DFT results

We ran r2SCAN with independent particles and HSE06's gap, at long wavelengths on HgIn2Se2 (P-3m1) and found that its long-wave birefringence by independent particles is 0.317 and its long-wave refractive index by independent particles is 2.87.

When tetragonal LaTcO5 (No. 129) is calculated with r2SCAN with independent particles and HSE06's gap, at long wavelengths, the long-wave birefringence by independent particles is 0.104 and the long-wave refractive index by independent particles is 2.08.